First-principles data

| Compound | System | Theory | Remark | Standard deviation of the (+2/+1) trap level above EV among sites [eV] |
|---|---|---|---|---|
| a-CaMgSi2O6 | Fe atom occupying a Mg site | hybrid DFT (HSE06) | this method failed its lab check; a learned potential made the glass; HSE06 spreads holes too much in silica; the carrier often lies away from the defect | 0.08 |